| Compound | Space group | Theory | Remark | Result |
|---|---|---|---|---|
| ZrGe₈Si₁₅S₄₈ | P1, #1 | r2SCANh | - | net moment per formula unit 0.00 μB |
| (C₄H₇N)₂(Br₂) | C2/m, #12 | r2SCAN+D4 | - | net moment per formula unit 0.00 μB |
| LiRaFeF₆ | P312, #149 | r2SCAN+rVV10 | other calculations of this phase find no net moment | net moment per formula unit 5.00 μB |
| Cs₂SrO₂ | Pbcn, #60 | DFT-r2SCAN | - | net moment per formula unit 0.00 μB |
| Ba₃Si₆O₁₂N₂ | P3̄, #147 | DFT-r2SCAN | - | net moment 0.00 μB/formula unit |
| rock-salt sodium fluoride | Fm3̄m, #225 | r2SCAN0 | - | magnetic moment 0.00 μB per formula unit |
| AgCdSCl | P4/mmm | r2SCANh | - | net magnetic moment 0.00 μB per formula unit |
| MnP-type tungsten phosphide | - | DFT-r2SCAN | - | net moment per formula unit 0.00 μB |
| Bi₂Zn₅S₈ | P4̄m2, #115 | r2SCAN+rVV10 | - | magnetic moment 0.00 μB/formula unit |
| Ra2LuPaO6 | Fm-3m | DFT-r2SCAN | - | net magnetic moment 0.00 μB per formula unit |
| Sr₃Ga₂O₆ | I4/mmm, #139 | HSE06+D3 | - | total spin moment 0.00 μB/formula unit |
| Zn₂(NH₂)F₃ | Cmcm, #63 | DFT-HSE06 | - | total spin moment 0.00 μB per formula unit |